{"compound": "Y2FeSn4", "space_group": "Amm2", "method": "r2SCAN meta-GGA", "average net Bader charge per Y atom [e]": 1.60, "average net Bader charge per Fe atom [e]": -0.29, "average net Bader charge per Sn atom [e]": -0.73}
{"compound": "Ti3O3N2", "space_group": "Cmcm, no. 63", "method": "r2SCAN with independent particles and G0W0's gap, where absorption reaches 1 per μm", "remark": "by direct transitions alone, 0.14 eV above the indirect gap", "optical absorption edge taken at α = 1 μm⁻¹ [eV]": 2.97}
{"compound": "intermetallic Pt2CuAl", "space_group": "I4/mmm, no. 139", "system": "(100)-oriented surface, 8.0 Å thick layer", "method": "HSE06 hybrid DFT", "electronic density of states near the Fermi level (within about 0.2 eV) [states/eV per atom]": 0.319}
{"compound": "Ba2MnZrSe5", "space_group": "Cmc21", "method": "r2SCAN+rVV10", "occupied Se 4p band centre relative to the VBM [eV]": -2.09}
{"compound": "LaMoO4 (lanthanum molybdenum oxide)", "space_group": "P21/c, no. 14", "system": "treated as non-magnetic", "method": "HSE06 hybrid DFT", "calculated bandgap energy [eV]": 1.60}
{"compound": "intermetallic SmPdTl", "space_group": "P-62m, no. 189", "method": "r2SCAN meta-GGA", "electron-phonon resistivity at 300 K [micro-ohm cm]": 53.0}
{"compound": "Gd2GeI2", "space_group": "P-3m1", "method": "r2SCAN+rVV10", "antiferromagnetic ordering temperature [K]": 19, "TMF [K]": 40, "Curie-Weiss temperature θCW [K]": -72, "magnon bandwidth [meV]": 3.9, "spin-wave velocity vsw (maximum) [km s⁻¹]": 2.1}
{"compound": "Li2PbF6 (lithium lead fluoride)", "space_group": "P-31m, no. 162", "method": "r2SCAN meta-GGA", "electron band mass [m_0]": 0.88}